Compound, Theory, Remark, Result
CuAlSe2(110)/BeTe(110), r2SCAN+rVV10, -, ideal work of separation (W_sep) 1.16 J/m^2; d_min (film–substrate) 2.21 Å; dipole potential step across the interface 0.123 eV
ThOTe(001)/AgInO2(01-12), r2SCAN+rVV10, -, ideal work of separation (W_sep) 0.427 J/m^2; d_min (film–substrate) 2.83 Å; dipole potential step across the interface -0.126 eV
CuInS2(110)/Sb2S3(100), r2SCAN+rVV10, -, ideal work of separation (W_sep) 0.358 J/m^2; d_min (film–substrate) 2.91 Å; dipole potential step across the interface 0.649 eV
SrO2(001)/monoclinic BiVO4(010), r2SCAN+rVV10, -, ideal work of separation (W_sep) 0.780 J/m^2; d_min (film–substrate) 2.59 Å; dipole potential step across the interface -0.709 eV
Sb(0001) on MgO(001) (rock salt structure), r2SCAN+rVV10, this method failed a lab check: a work of adhesion's change between two substrates, separation work 0.320 J/m^2; work of adhesion (capped at twice the metal surface energy) 0.323 J/m^2; wetting angle 85.7 degrees
tetragonal BaTiO3(210)/CsBr(110), r2SCAN+rVV10, -, ideal work of separation (W_sep) 0.63 J/m^2; d_min (film–substrate) 2.51 Å
SnO2-terminated cubic perovskite-type BaSnO3(001)/Sn(100) interface, r2SCAN+rVV10, this method failed a lab check: a work of adhesion's change between two substrates, separation work 1.03 J/m^2; work of adhesion (capped at twice the metal surface energy) 1.03 J/m^2; wetting angle 43 degrees
ScSb(100)/AlTaO4(010), r2SCAN+rVV10, this method failed a lab check: work of separation, ideal work of separation (W_sep) 0.616 J/m^2